At the BEEF-vdW level, tetragonal Fe3Ir in P4/mmm shows a volume of the conventional unit cell of 51.79 Å³ and a number of atoms in the cell of 4.
According to DFT (PBEsol), Zr2VCoCu2 in C2/m has a unit cell volume of 174.6 Å³ and a number of formula units Z of 2.
At the MACE-MPA-0 (machine-learned potential) level, CaRhO3 in Cmcm shows a unit cell volume of 230.2 Å³ and a number of atoms in the cell of 20.
At the HSE06 hybrid DFT level, hexagonal Ag4Pt2InAl in P-6m2 shows a cell volume V of 147.1 Å³, a number of formula units Z of 1 and a volume per atom of 18.39 Å³.
At the MACE-MPA-0 (machine-learned potential) level, rock-salt ZrN in Fm-3m shows a unit cell volume of 97.94 Å³ and a number of formula units Z of 4.
At the r2SCAN meta-GGA level, orthorhombic Ga4As3Sb in Amm2 shows a volume of the conventional unit cell of 387.8 Å³ and a number of formula units Z of 2.
According to OFR2, rutile-type ZnF2 has a unit cell volume (Z = 2) of 68.94 Å³.
At the r2SCAN meta-GGA level, CsFeSiO4 in Pmc21 shows a unit cell volume (28 atoms) of 478.8 Å³.
At the r2SCAN+rVV10 level, monoclinic GeNbTe6 in C2/m shows a cell volume of 935.4 Å³ and a number of formula units Z of 4.
At the MACE-MPA-0+D3(BJ) (machine-learned potential) level, trigonal ZrSn2S5Se in P3m1 shows a cell volume V (Z = 1) of 201.5 Å³.
At the r2SCAN meta-GGA level, rhombohedral Bi2CoFeO6 in R3 shows a volume of the unit cell (hexagonal axes, Z = 3) of 351.3 Å³.
At the MACE-MPA-0+D3(BJ) (machine-learned potential) level, trigonal ordered WS1.5Se0.5 in P3m1 shows a conventional cell volume (6 atoms) of 110.9 Å³.